At the r2SCAN with HSE06 band edges level, La3SbO3 (space group C2/m, monoclinic) shows a p-type pinning level above the valence band edge of -0.36 eV and an n-type doping limit below the CBM of 0.54 eV.

At the r2SCAN with HSE06 band edges level, HP2-SiS2 (remark: only lower bounds) shows a p-type pinning level above the valence band edge of -0.28 eV and an n-type doping limit below the CBM of -0.54 eV.